HfTiRh2As2 in P-4m2 by r2SCAN => conventional cell volume 105.5 Å³, number of formula units Z 1
B8 beryllium selenide by PET-OMAD-S (machine-learned potential) => conventional cell volume 57.80 Å³, number of atoms in the cell 4
CdZnTe2 in P3m1 by PBEsol => conventional cell volume 248.2 Å³, number of atoms in the cell 8
tetragonal Cd$_2$Ru in I4/mcm by HSE06 => conventional cell volume (Z = 4) 229.0 Å³
tetragonal Ta$_3$Se$_2$ in I4/mmm by r2SCAN+rVV10 => conventional cell volume (10 atoms) 195.8 Å³
Th2S3 in Pnma by r2SCAN => conventional cell volume (Z = 4) 469.6 Å³
monoclinic Cu$_2$PbO$_2$ in C2/c by r2SCAN+rVV10 => conventional cell volume (20 atoms) 292.8 Å³, volume per atom 14.64 Å³
rhombohedral magnesium thioaluminate in R$\bar{3}$m by r2SCAN+rVV10 => conventional cell volume (hexagonal axes) 430.9 Å³, number of atoms in the cell 21
tetragonal Zn$_4$Ni$_{15}$Mo in P4/mmm by r2SCAN => conventional cell volume 222.4 Å³, number of atoms in the cell 20, volume per atom 11.12 Å³
cubic platinum monosilicide in P2$_1$3 by PBE => conventional cell volume 121.4 Å³, number of formula units Z 4
orthorhombic Ni$_2$CoWSi$_5$ in Imm2 by GFN1-xTB (tight binding) (remark: doubtful: it relaxed to a cell whose proportions differ from the given one's by over 8%) => conventional cell volume (18 atoms) 274.8 Å³
14H-carborundum by PET-OMAD-S (machine-learned potential) => conventional cell volume (Z = 14) 289.8 Å³, volume per atom 10.35 Å³
NaPoSe2 in I41/amd by PET-MAD-S 1.6 (machine-learned potential) => conventional cell volume (Z = 4) 432.7 Å³
anti-Ruddlesden–Popper Ca4As2O in I4/mmm by r2SCAN => conventional cell volume 316.4 Å³, number of formula units Z 2
spinel cadmium aluminum selenide by MACE-MPA-0+D3(BJ) (machine-learned potential) => conventional cell volume 1259 Å³, number of atoms in the cell 56
monoclinic HfCu$_2$Te$_2$Se in C2/m by r2SCAN => conventional cell volume 581.5 Å³, number of atoms in the cell 24, volume per atom 24.23 Å³